{"formula": "GeCrTe₃", "sg": "R3̄", "xc": "SevenNet-l3i5+D3(BJ) (machine-learned potential)", "volume of the conventional unit cell (hexagonal axes) [Å³]": 809.8, "number of formula units Z": 6}
{"formula": "KCaAs", "sg": "P4/nmm", "xc": "BLYP", "unit-cell volume (6 atoms) [Å³]": 208.9, "volume per atom [Å³]": 34.82}
{"formula": "ordered Si₀.₅Ge₀.₂₅Sn₀.₂₅", "sg": "P3m1", "xc": "PET-OMat-S (machine-learned potential)", "cell volume V (4 atoms) [Å³]": 98.90}
{"formula": "Zn5SSe2Te2", "sg": "Cm", "xc": "DFT-HSE06", "volume of the conventional unit cell (20 atoms) [Å³]": 493.4, "volume per atom [Å³]": 24.67}
{"formula": "ordered Si₀.₅Ge₀.₅", "sg": "Iba2", "xc": "Tersoff (force field)", "conventional cell volume [Å³]": 313.5, "number of atoms in the cell": 16}
{"formula": "Sr₂Pd₂Au₁₅", "sg": "R3̄m", "xc": "DFT-r2SCAN", "cell volume V (hexagonal axes, 57 atoms) [Å³]": 1117, "volume per atom [Å³]": 19.60}
{"formula": "CuGe₂P₃", "sg": "Cc", "xc": "DFT-r2SCAN", "cell volume V (24 atoms) [Å³]": 458.6}
{"formula": "Zn3SeTe2", "sg": "Cc", "xc": "PET-MAD-S 1.6 (machine-learned potential)", "unit-cell volume [Å³]": 635.1, "number of formula units Z": 4}